First-principles data

We ran PBEsol, harmonic on TmAgSn intermetallic (P-62m) and found that its top of the phonon spectrum by PBEsol is 188 cm⁻¹, its most imaginary phonon (negative, or 0 if there is none) by PBEsol is 0 cm⁻¹, its lowest optical phonon at Γ (negative if imaginary) by PBEsol is 51 cm⁻¹, its mean frequency of Sn's vibrations by PBEsol is 132 cm⁻¹, its root-mean-square displacement of Sn along one axis at 298 K by PBEsol is 0.089 Å and its root-mean-square displacement of Sn along one axis at 0 K by PBEsol is 0.0367 Å. When NdAlGe (neodymium aluminum germanide) (I41md) is calculated with PBEsol, harmonic, the top of the phonon spectrum by PBEsol is 381 cm⁻¹, the most imaginary phonon (negative, or 0 if there is none) by PBEsol is 0 cm⁻¹, the lowest optical phonon at Γ (negative if imaginary) by PBEsol is 72 cm⁻¹, the mean frequency of Ge's vibrations by PBEsol is 159 cm⁻¹, the root-mean-square displacement of Ge along one axis at 298 K by PBEsol is 0.086 Å and the root-mean-square displacement of Ge along one axis at 0 K by PBEsol is 0.0425 Å. We ran PBEsol, harmonic on Heusler Ag2InPr and found that its top of the phonon spectrum by PBEsol is 152 cm⁻¹, its frequency of the most imaginary phonon by PBEsol (negative, or 0 if there is none) is 0 cm⁻¹ and its lowest optical phonon at Γ (negative if imaginary) by PBEsol is 88 cm⁻¹. When NdOSbZn (P4/nmm) is calculated with PBEsol, harmonic, the top of the phonon spectrum by PBEsol is 509 cm⁻¹, the most imaginary phonon (negative, or 0 if there is none) by PBEsol is 0 cm⁻¹, the lowest optical phonon at Γ (negative if imaginary) by PBEsol is 53 cm⁻¹, the mean frequency of Sb's vibrations by PBEsol is 109 cm⁻¹, the root-mean-square displacement of Sb along one axis at 298 K by PBEsol is 0.116 Å and the root-mean-square displacement of Sb along one axis at 0 K by PBEsol is 0.0414 Å. We ran PBEsol, harmonic on La2CoMnO6 (lanthanum cobalt manganese oxide) (R-3) and found that its top of the phonon spectrum by PBEsol is 628 cm⁻¹, its most imaginary phonon (negative, or 0 if there is none) by PBEsol is 0 cm⁻¹ and its lowest optical phonon at Γ (negative if imaginary) by PBEsol is 37 cm⁻¹.